Simulation summary

Task: estimate the DFT-PBE result for Pt (Fm-3m).
Answer: volume of the unit cell 62.45 Å³ and number of atoms in the cell 4

Q: What does DFT-r2SCAN give for orthorhombic Rb$_2$InGaH$_4$ (Amm2)?
A: The volume of the unit cell is 350.4 Å³ and the number of formula units Z is 2.

Q: What does DFT-r2SCAN give for Ru5B2 (Cm)?
A: The volume of the unit cell is 1620 Å³ and the number of atoms in the cell is 140.

Q: What does GFN1-xTB (tight binding) give for AlB7N8 (Pmm2) (remark: doubtful: it relaxed to a cell whose proportions differ from the given one's by over 8%)?
A: The volume of the unit cell is 170.2 Å³ and the number of formula units Z is 1.

Task: estimate the PET-MAD-S 1.6 (machine-learned potential) result for Ruddlesden-Popper Sr$_2$TiO$_4$ (I4/mmm).
Answer: volume of the unit cell (14 atoms) 190.8 Å³

Task: estimate the PET-OMat-S (machine-learned potential) result for trigonal Fe$_5$Ga (P$\bar{3}$m1).
Answer: volume of the unit cell (Z = 1) 70.87 Å³

Task: estimate the DFT-r2SCAN result for tetragonal MgHg$_2$CdTe$_4$ (I$\bar{4}$2m).
Answer: volume of the unit cell 559.7 Å³, number of formula units Z 2 and volume per atom 34.98 Å³

Q: What does r²SCAN+rVV10 give for RhTe6I3 (R-3c)?
A: The volume of the unit cell (hexagonal axes) is 2062 Å³ and the number of atoms in the cell is 60.